Calculated properties

Q: What does HSE06+D3 give for ZnAsO2Cl (P2_1)?
A: The net moment m per formula unit is 0.00 Bohr magnetons.

Q: What does r²SCAN give for MgSi5 (P3)?
A: The net moment per formula unit is 0.00 μB.

Q: What does HSE give for NdCu2BiO2Se2 (P4mm) (remark: another spin order may be lower)?
A: The magnetic moment is 3.00 μB/formula unit.

Task: estimate the r²SCAN result for Sc3Co (Cmcm).
Answer: net moment m per formula unit 0.13 Bohr magnetons

Q: What does GGA-PBEsol give for TiTaCr2C3 (Cm)?
A: The total spin moment is 0.00 μB per formula unit.

Q: What does r²SCAN+rVV10 give for Ba4Sn9Bi3 (P6_3/mmc)?
A: The net moment is 0.00 μB/formula unit.

Task: estimate the r²SCAN result for YCu2Si2 (I4/mmm).
Answer: total magnetic moment 0.00 μB per formula unit

Q: What does GGA-PBEsol give for AuCrO2 (C2/m)?
A: The total magnetic moment is 0.00 μB/formula unit.

Q: What does r²SCAN give for SrAcAlO4 (Cmcm)?
A: The magnetic moment is 0.00 μB per formula unit.

Q: What does GGA-PBEsol give for Ti4Cu2Al3Pt (Amm2) (remark: another spin order may be lower)?
A: The total spin moment is 0.99 μB/formula unit.

Task: estimate the r²SCAN result for Mg2SbN (P6_3/mmc).
Answer: net moment 0.00 μB/formula unit

Task: estimate the GGA-PBE result for TiMnGe (Ima2) (remark: another spin order may be lower).
Answer: total spin moment 1.27 μB per formula unit

Q: What does GGA-PBEsol give for Nd2V2O7 (Fd-3m) (remark: another spin order may be lower)?
A: The total spin moment is 8.00 μB/formula unit.

Task: estimate the SCAN result for Ba2LaGaTeSe4 (Ima2).
Answer: net moment m per formula unit 0.00 Bohr magnetons

Q: What does r²SCAN+U give for NiCo2O2(BO3) (Pbam)?
A: The total magnetic moment is 3.00 μB/formula unit.

Task: estimate the r²SCAN result for LiCrF3 (Cmmm).
Answer: total magnetic moment 0.00 μB per formula unit

Q: What does HSEsol give for Mn2Zr2CSi2 (I4/mmm) (remark: doubtful: the run may have ended in a false, metastable or unconverged electronic or spin state; another spin order may be lower)?
A: The net moment m per formula unit is 3.12 Bohr magnetons.

Task: estimate the r²SCAN result for Ba3ScPt2Zn2O3 (P4/mmm).
Answer: total magnetic moment 0.00 μB/formula unit

Q: What does r²SCAN give for hafnium tetrafluoride (Pnma)?
A: The total spin moment is 0.00 μB/formula unit.

Q: What does GGA-PBEsol give for Pd2CoNi (C2/m) (remark: another spin order may be lower)?
A: The total magnetic moment is 3.20 μB per formula unit.

Task: estimate the r²SCAN result for HfCrAl6 (P4/mmm).
Answer: net moment per formula unit 3.27 μB

Q: What does HSE give for Mg8Mo16O55Te (P1)?
A: The magnetic moment per formula unit is 0.00 μB.

Q: What does r²SCAN give for ScTc2Si (Cmcm)?
A: The net magnetic moment is 0.00 μB/formula unit.

Q: What does GGA-PBEsol give for iron pyrite (FeS2)?
A: The magnetic moment is 0.00 μB/formula unit.

Q: What does r²SCAN give for CaAg3Ge2 (Imma)?
A: The net magnetic moment is 0.00 μB per formula unit.

Task: estimate the PBE+U result for GdNi8P5 (Pmmn) (remark: another spin order may be lower).
Answer: total magnetic moment 7.15 μB per formula unit

Q: What does r²SCAN+U give for RuWO4 (Cmmm)?
A: The total spin moment is 0.00 μB per formula unit.

Task: estimate the r²SCAN result for Ba2ZnGe2O7 (P-42_1m).
Answer: total magnetic moment 0.00 μB per formula unit

Task: estimate the r²SCAN result for LaFeIn5 (P4/mmm).
Answer: net moment 0.00 μB/formula unit

Task: estimate the r²SCAN result for Ag4USe5 (I4/m).
Answer: net moment m per formula unit 0.00 Bohr magnetons

Q: What does r²SCAN give for TlSc3Ta11C7S14 (R3)?
A: The net moment per formula unit is 0.00 μB.

Task: estimate the GGA-PBEsol result for TiWGe2Si2 (F222).
Answer: total magnetic moment 0.00 μB per formula unit